Simulation summary

Compound & Symmetry & Theory & Enthalpy of formation [eV atom⁻¹] \\
\hline
Na4IrO5 (sodium iridium oxide) & I4, no. 79 & r2SCAN & -1.40 \\